Simulation summary

crystal	symmetry	method	X-ray absorption cross section at the first maximum of the nitrogen K edge from the Bethe–Salpeter equation [Mb]
monoclinic (NF₃)(BrF₅)	Cm	the Bethe-Salpeter equation for an X-ray absorption spectrum (on r2SCAN's bands)	24.654
tetragonal (NO)(BrF₄)	I4cm	the Bethe-Salpeter equation for an X-ray absorption spectrum (on r2SCAN's bands)	16.994